Calculated properties

| Compound | Space group | System | expt. | Method | Remark | Result |
|---|---|---|---|---|---|---|
| tetrachloromethane-III | - | - | - | r2SCAN+rVV10 | - | hull distance 0.0 meV atom⁻¹; atomisation energy per atom 2.90 eV atom⁻¹; crystallographic density D$_x$ 2.13 g/cm³ |
| In$_{0.0625}$Al$_{0.5625}$Ga$_{0.375}$N/In$_{0.125}$Al$_{0.4375}$Ga$_{0.4375}$N interface on a (0001) GaN substrate | - | - | - | HSE06 + SOC | this method failed a lab check: barrier for holes | hole barrier from In$_{0.0625}$Al$_{0.5625}$Ga$_{0.375}$N into In$_{0.125}$Al$_{0.4375}$Ga$_{0.4375}$N -0.064 eV |
| HfTaCu | No. 107 | - | - | r2SCAN meta-GGA | - | crystallographic density D$_x$ 13.51 g/cm³; average distance from each atom to its closest neighbor 2.738 Å; a-axis length 3.122 Å; c-axis lattice parameter 10.67 Å; average of the 13 shortest interatomic distances from the Ta site 2.965 Å |
| BaAg$_4$As$_3$ | No. 123 | - | - | r2SCAN meta-GGA | - | per-atom electron population of the occupied Ba(5p) states 6.0; normalized first moment of the occupied Ba 5p projected density of states about E$_F$ -13.71 eV; per-atom electron population of the occupied Ag(4d) states 9.8; normalized first moment of the occupied Ag 4d projected density of states about E$_F$ -4.69 eV; per-atom electron population of the occupied As(4s) states 1.8; normalized first moment of the occupied As 4s projected density of states about E$_F$ -11.07 eV |
| hexagonal Mg(10$\bar{1}$0)/rhombohedral ScAlCO(01$\bar{1}$2) | - | - | - | r2SCAN+rVV10 | this method failed a lab check: work of separation | ideal work of separation 1.19 J m-2 |
| Cs$_6$CrAs$_4$ | No. 186 | - | - | r2SCAN+rVV10 | - | ⟨q$_{Bader}$⟩(Cs) 0.69 e; ⟨q$_{Bader}$⟩(Cr) 0.86 e; ⟨q$_{Bader}$⟩(As) -1.25 e |
| Mg2ScPd2 | C2/m | +0.8% uniaxial strain along [001] | - | GGA-PBEsol | - | a-axis length 7.897 Å; lattice parameter b 4.522 Å; c-axis lattice parameter 5.528 Å; crystallographic density D$_x$ 5.893 g/cm³; average distance from each atom to its closest neighbor 2.738 Å; minimum first-shell distance around Mg 2.722 Å |
| selenium(IV) oxide(010) slab | No. 19 | terminated by Se over O | - | r2SCAN+rVV10 | - | surface formation energy 0.32 J m-2 |
| cubic MgSe(100)/cubic RuS$_2$(100) junction | - | - | - | r2SCAN+rVV10 with HSE06 band edges | - | hole barrier from MgSe into RuS$_2$ -0.254 eV; electron barrier from RuS$_2$ into MgSe 0.534 eV |
| Ba$_6$Bi$_2$PN | No. 14 | - | - | r2SCAN+rVV10 | - | Bi-site V$_{zz}$ 10.8 ×10²¹ V/m²; Bi-site field-gradient asymmetry parameter 0.92; absolute value of eQV_zz/h at the bismuth nucleus 110 MHz; highest pure quadrupole resonance frequency of bismuth 17.0 MHz; P-site V$_{zz}$ 0.66 ×10²¹ V/m²; P-site field-gradient asymmetry parameter 0.43 |
| lead(II) telluride | No. 63 | - | PbTe (Fm-3m): band gap 0.32 eV (298 K) | r2SCAN meta-GGA | - | r2SCAN-calculated gap in the absence of spin-orbit effects 0.88 eV |
| Rb$_2$TlTaO$_4$ | No. 82 | - | - | r2SCAN meta-GGA | - | electron effective mass m* 0.96 m₀ |
| LaNiRhZn | No. 160 | - | - | r2SCAN meta-GGA | - | reflectivity at 450 nm 55 %; reflectivity at 550 nm 56 %; reflectivity at 633 nm 56 %; reflectivity at 650 nm 57 % |
| Mn$_8$N(111) slab | No. 225 | 8.2-Å-thick slab | - | HSE06 hybrid DFT | - | computed band gap E$_g$ 0.00 eV |
| In$_5$Sn$_2$Bi$_4$(001) slab | No. 10 | 11.0-Å-thick slab | - | WC | - | E$_{vac}$ − E$_F$ 4.14 eV |
| La3Pt4Sb4 | Immm | - | - | r2SCAN meta-GGA | - | imaginary part of the dielectric constant due to interband transitions at 3 eV 13; imaginary part of the dielectric constant due to interband transitions at 5 eV 9.7 |